DFT results

- La2ZnO4 in Pnma, electrons: r2SCAN + spin-orbit coupling S (300 K, doping 1e+18 cm⁻³) -429 μV K⁻¹, S (300 K, doping 1e+19 cm⁻³) -236 μV K⁻¹, S (300 K, doping 1e+20 cm⁻³) -81 μV K⁻¹
- Hg4SeS3 in Pmn21, holes: r2SCAN + spin-orbit coupling (remark: The undoped crystal's own electrons and holes change the coefficient by 10 μV/K or more up to 10¹⁹ per cm³ at 300 K, up to 10²⁰ at 600 K and up to 10²⁰ at 900 K, and the second set's often at heavier doping and lower temperature too. Those values, of which some even have their sign reversed, hang on the overlap, and on giving electrons and holes the same relaxation time. r2SCAN can close a real gap) S (300 K, doping 1e+18 cm⁻³) -48 μV K⁻¹, S (300 K, doping 1e+19 cm⁻³) 74 μV K⁻¹, S (300 K, doping 1e+20 cm⁻³) 152 μV K⁻¹, S (300 K, doping 1e+21 cm⁻³) 53 μV K⁻¹
- InBi$_{3}$O$_{7}$ in C222$_{1}$, p-type carriers: r2SCAN + spin-orbit coupling (remark: The undoped crystal's own electrons and holes change the coefficient by 10 μV/K or more up to 10¹⁹ per cm³ at 300 K, up to 10²⁰ at 600 K and up to 10²¹ at 900 K, and the second set's often at heavier doping and lower temperature too. Those values, of which some even have their sign reversed, hang on the gap, and on giving electrons and holes the same relaxation time. r2SCAN usually makes a gap too narrow. HSE06 gives these bands a gap of 0.39 eV) S (300 K, doping 1e+18 cm⁻³) -90 μV K⁻¹, S (300 K, doping 1e+19 cm⁻³) 346 μV K⁻¹, S (300 K, doping 1e+20 cm⁻³) 354 μV K⁻¹, S (300 K, doping 1e+21 cm⁻³) 165 μV K⁻¹
- RbHoSe2 in R-3m, electrons: r2SCAN + spin-orbit coupling S (300 K, doping 1e+18 cm⁻³) -529 μV K⁻¹, S (300 K, doping 1e+19 cm⁻³) -332 μV K⁻¹, S (300 K, doping 1e+20 cm⁻³) -151 μV K⁻¹, S (300 K, doping 1e+21 cm⁻³) -41 μV K⁻¹
- B1 CsH, p-type carriers: HSE06 + spin-orbit coupling S (300 K, doping 1e+18 cm⁻³) 568 μV K⁻¹, S (300 K, doping 1e+19 cm⁻³) 371 μV K⁻¹, S (300 K, doping 1e+20 cm⁻³) 184 μV K⁻¹, S (300 K, doping 1e+21 cm⁻³) 57 μV K⁻¹
- 3R-InAgO$_{2}$, p-type carriers: r2SCAN + spin-orbit coupling (remark: The undoped crystal's own electrons and holes change the coefficient by 10 μV/K or more up to 10¹⁸ per cm³ at 600 K and up to 10¹⁹ at 900 K, and the second set's often at heavier doping and lower temperature too. Those values, of which some even have their sign reversed, hang on the gap, and on giving electrons and holes the same relaxation time. r2SCAN usually makes a gap too narrow. HSE06 gives these bands a gap of 1.61 eV) S (300 K, doping 1e+18 cm⁻³) 738 μV K⁻¹, S (300 K, doping 1e+19 cm⁻³) 540 μV K⁻¹, S (300 K, doping 1e+20 cm⁻³) 342 μV K⁻¹, S (300 K, doping 1e+21 cm⁻³) 149 μV K⁻¹
- GeS in P2$_{1}$/m, conduction-band electrons: HSE06 + spin-orbit coupling S (300 K, doping 1e+18 cm⁻³) -329 μV K⁻¹, S (300 K, doping 1e+19 cm⁻³) -149 μV K⁻¹, S (300 K, doping 1e+20 cm⁻³) -42 μV K⁻¹
- TlSbF$_{6}$ in R$\bar{3}$m, p-type carriers: HSE06 + spin-orbit coupling S (300 K, doping 1e+18 cm⁻³) 766 μV K⁻¹, S (300 K, doping 1e+19 cm⁻³) 567 μV K⁻¹, S (300 K, doping 1e+20 cm⁻³) 369 μV K⁻¹, S (300 K, doping 1e+21 cm⁻³) 169 μV K⁻¹
- MgZnSe2 in P3m1, holes: r2SCAN + spin-orbit coupling S (300 K, doping 1e+18 cm⁻³) 571 μV K⁻¹, S (300 K, doping 1e+19 cm⁻³) 375 μV K⁻¹, S (300 K, doping 1e+20 cm⁻³) 189 μV K⁻¹, S (300 K, doping 1e+21 cm⁻³) 56 μV K⁻¹
- AlCd$_{2}$AgSe$_{4}$ in I$\bar{4}$2m, conduction-band electrons: r2SCAN + spin-orbit coupling S (300 K, doping 1e+18 cm⁻³) -241 μV K⁻¹, S (300 K, doping 1e+19 cm⁻³) -86 μV K⁻¹, S (300 K, doping 1e+20 cm⁻³) -24 μV K⁻¹
- AgErGe in P$\bar{6}$2m, conduction-band electrons: r2SCAN + spin-orbit coupling (remark: The undoped crystal's own electrons and holes change the coefficient by 10 μV/K or more up to 10²⁰ per cm³ at 300 K, up to 10²¹ at 600 K and up to 10²¹ at 900 K, and the second set's often at heavier doping and lower temperature too. Those values hang on the overlap, and on giving electrons and holes the same relaxation time. r2SCAN can close a real gap. In the DFT code and without spin-orbit coupling, HSE06 gives these bands no gap) S (300 K, doping 1e+18 cm⁻³) -17 μV K⁻¹, S (300 K, doping 1e+19 cm⁻³) -18 μV K⁻¹, S (300 K, doping 1e+20 cm⁻³) -19 μV K⁻¹, S (300 K, doping 1e+21 cm⁻³) -12 μV K⁻¹
- NH$_{4}$Ge$_{3}$O$_{8}$B in P$\bar{1}$, conduction-band electrons: HSE06 + spin-orbit coupling S (300 K, doping 1e+18 cm⁻³) -403 μV K⁻¹, S (300 K, doping 1e+19 cm⁻³) -212 μV K⁻¹, S (300 K, doping 1e+20 cm⁻³) -68 μV K⁻¹
- hexagonal Pd$_{2}$Ge in P$\bar{6}$2m, p-type carriers: r2SCAN + spin-orbit coupling (remark: The undoped crystal's own electrons and holes change the coefficient by 10 μV/K or more up to 10²¹ per cm³ at 300 K, up to 10²¹ at 600 K and up to 10²¹ at 900 K, and the second set's often at heavier doping and lower temperature too. Those values hang on the overlap, and on giving electrons and holes the same relaxation time. HSE06 gives these bands no gap) S (300 K, doping 1e+18 cm⁻³) 3 μV K⁻¹, S (300 K, doping 1e+19 cm⁻³) 3 μV K⁻¹, S (300 K, doping 1e+20 cm⁻³) 3 μV K⁻¹, S (300 K, doping 1e+21 cm⁻³) 3 μV K⁻¹
- YLaO$_{3}$ in Imma, conduction-band electrons: HSE06 + spin-orbit coupling S (300 K, doping 1e+18 cm⁻³) -460 μV K⁻¹, S (300 K, doping 1e+19 cm⁻³) -266 μV K⁻¹, S (300 K, doping 1e+20 cm⁻³) -106 μV K⁻¹, S (300 K, doping 1e+21 cm⁻³) -36 μV K⁻¹
- CrY$_{2}$N$_{4}$ in P2$_{1}$/m, p-type carriers: HSE06 + spin-orbit coupling S (300 K, doping 1e+18 cm⁻³) 611 μV K⁻¹, S (300 K, doping 1e+19 cm⁻³) 413 μV K⁻¹, S (300 K, doping 1e+20 cm⁻³) 219 μV K⁻¹, S (300 K, doping 1e+21 cm⁻³) 61 μV K⁻¹
- ScBiO$_{4}$ in Cmmm, p-type carriers: r2SCAN + spin-orbit coupling (remark: The undoped crystal's own electrons and holes change the coefficient by 10 μV/K or more up to 10¹⁹ per cm³ at 900 K, and the second set's often at heavier doping and lower temperature too. Those values, of which some even have their sign reversed, hang on the gap, and on giving electrons and holes the same relaxation time. r2SCAN usually makes a gap too narrow. HSE06 gives these bands a gap of 1.80 eV) S (300 K, doping 1e+18 cm⁻³) 564 μV K⁻¹, S (300 K, doping 1e+19 cm⁻³) 367 μV K⁻¹, S (300 K, doping 1e+20 cm⁻³) 181 μV K⁻¹, S (300 K, doping 1e+21 cm⁻³) 55 μV K⁻¹
- AgLaSrSeS$_{2}$ in Cmcm, p-type carriers: r2SCAN + spin-orbit coupling S (300 K, doping 1e+18 cm⁻³) 562 μV K⁻¹, S (300 K, doping 1e+19 cm⁻³) 368 μV K⁻¹, S (300 K, doping 1e+20 cm⁻³) 196 μV K⁻¹, S (300 K, doping 1e+21 cm⁻³) 69 μV K⁻¹
- Ba$_{2}$Si$_{3}$O$_{8}$ in P2$_{1}$/c, p-type carriers: r2SCAN + spin-orbit coupling (remark: The holes are so heavy that they may hop rather than move in bands, which the calculation assumes) S (300 K, doping 1e+18 cm⁻³) 729 μV K⁻¹, S (300 K, doping 1e+19 cm⁻³) 531 μV K⁻¹, S (300 K, doping 1e+20 cm⁻³) 332 μV K⁻¹, S (300 K, doping 1e+21 cm⁻³) 131 μV K⁻¹
- AgOCN in P2$_{1}$/m, conduction-band electrons: r2SCAN + spin-orbit coupling S (300 K, doping 1e+18 cm⁻³) -581 μV K⁻¹, S (300 K, doping 1e+19 cm⁻³) -384 μV K⁻¹, S (300 K, doping 1e+20 cm⁻³) -199 μV K⁻¹, S (300 K, doping 1e+21 cm⁻³) -73 μV K⁻¹
- ZrSnO4 in I-4m2, electrons: HSE06 + spin-orbit coupling S (300 K, doping 1e+18 cm⁻³) -401 μV K⁻¹, S (300 K, doping 1e+19 cm⁻³) -210 μV K⁻¹, S (300 K, doping 1e+20 cm⁻³) -67 μV K⁻¹
- TbO(OH) in P21/m, electrons: HSE06 S (300 K, doping 1e+18 cm⁻³) -392 μV K⁻¹, S (300 K, doping 1e+19 cm⁻³) -202 μV K⁻¹, S (300 K, doping 1e+20 cm⁻³) -64 μV K⁻¹
- Rb$_{2}$P$_{2}$S$_{6}$ in Immm, p-type carriers: HSE06 + spin-orbit coupling S (300 K, doping 1e+18 cm⁻³) 627 μV K⁻¹, S (300 K, doping 1e+19 cm⁻³) 429 μV K⁻¹, S (300 K, doping 1e+20 cm⁻³) 232 μV K⁻¹, S (300 K, doping 1e+21 cm⁻³) 55 μV K⁻¹
- Cs2LiScCl6 in R-3m, electrons: r2SCAN + spin-orbit coupling (remark: The electrons are so heavy that they may hop rather than move in bands, which the calculation assumes) S (300 K, doping 1e+18 cm⁻³) -753 μV K⁻¹, S (300 K, doping 1e+19 cm⁻³) -555 μV K⁻¹, S (300 K, doping 1e+20 cm⁻³) -357 μV K⁻¹, S (300 K, doping 1e+21 cm⁻³) -163 μV K⁻¹
- MgTa2S4 in Imm2, electrons: HSE06 + spin-orbit coupling S (300 K, doping 1e+18 cm⁻³) -498 μV K⁻¹, S (300 K, doping 1e+19 cm⁻³) -305 μV K⁻¹, S (300 K, doping 1e+20 cm⁻³) -148 μV K⁻¹, S (300 K, doping 1e+21 cm⁻³) -53 μV K⁻¹
- Si in Ia-3, electrons: HSE06 + spin-orbit coupling S (300 K, doping 1e+18 cm⁻³) -12 μV K⁻¹, S (300 K, doping 1e+19 cm⁻³) -53 μV K⁻¹, S (300 K, doping 1e+20 cm⁻³) -40 μV K⁻¹, S (300 K, doping 1e+21 cm⁻³) -77 μV K⁻¹
- Sr$_{6}$CaZrB$_{6}$O$_{18}$ in R$\bar{3}$, conduction-band electrons: HSE06 + spin-orbit coupling (remark: The electrons are so heavy that they may hop rather than move in bands, which the calculation assumes) S (300 K, doping 1e+18 cm⁻³) -707 μV K⁻¹, S (300 K, doping 1e+19 cm⁻³) -509 μV K⁻¹, S (300 K, doping 1e+20 cm⁻³) -316 μV K⁻¹, S (300 K, doping 1e+21 cm⁻³) -139 μV K⁻¹
- B-Ta$_{2}$O$_{5}$, p-type carriers: r2SCAN + spin-orbit coupling S (300 K, doping 1e+18 cm⁻³) 689 μV K⁻¹, S (300 K, doping 1e+19 cm⁻³) 491 μV K⁻¹, S (300 K, doping 1e+20 cm⁻³) 296 μV K⁻¹, S (300 K, doping 1e+21 cm⁻³) 121 μV K⁻¹
- monoclinic Li$_{2}$SO$_{4}$, conduction-band electrons: HSE06 + spin-orbit coupling S (300 K, doping 1e+18 cm⁻³) -434 μV K⁻¹, S (300 K, doping 1e+19 cm⁻³) -241 μV K⁻¹, S (300 K, doping 1e+20 cm⁻³) -84 μV K⁻¹
- TlClO$_{4}$ in Pnma, p-type carriers: r2SCAN + spin-orbit coupling S (300 K, doping 1e+18 cm⁻³) 638 μV K⁻¹, S (300 K, doping 1e+19 cm⁻³) 440 μV K⁻¹, S (300 K, doping 1e+20 cm⁻³) 245 μV K⁻¹, S (300 K, doping 1e+21 cm⁻³) 83 μV K⁻¹
- GaCa$_{6}$N$_{5}$ in P6$_{3}$/mcm, p-type carriers: r2SCAN + spin-orbit coupling (remark: The undoped crystal's own electrons and holes change the coefficient by 10 μV/K or more up to 10¹⁹ per cm³ at 900 K, and the second set's often at heavier doping and lower temperature too. Those values, of which some even have their sign reversed, hang on the gap, and on giving electrons and holes the same relaxation time. r2SCAN usually makes a gap too narrow) S (300 K, doping 1e+18 cm⁻³) 692 μV K⁻¹, S (300 K, doping 1e+19 cm⁻³) 494 μV K⁻¹, S (300 K, doping 1e+20 cm⁻³) 300 μV K⁻¹, S (300 K, doping 1e+21 cm⁻³) 130 μV K⁻¹
- ScYO$_{3}$ in Ibca, conduction-band electrons: r2SCAN + spin-orbit coupling S (300 K, doping 1e+18 cm⁻³) -474 μV K⁻¹, S (300 K, doping 1e+19 cm⁻³) -280 μV K⁻¹, S (300 K, doping 1e+20 cm⁻³) -113 μV K⁻¹, S (300 K, doping 1e+21 cm⁻³) -40 μV K⁻¹
- cubic perovskite SrCsCl$_{3}$, p-type carriers: r2SCAN + spin-orbit coupling S (300 K, doping 1e+18 cm⁻³) 749 μV K⁻¹, S (300 K, doping 1e+19 cm⁻³) 551 μV K⁻¹, S (300 K, doping 1e+20 cm⁻³) 353 μV K⁻¹, S (300 K, doping 1e+21 cm⁻³) 162 μV K⁻¹